When Mg27Te16Se7S4 [F-43m] is calculated with r2SCAN+U, scaled to measurement, the Mn²⁺ emission energy (r2SCAN+U) is 2.66 eV.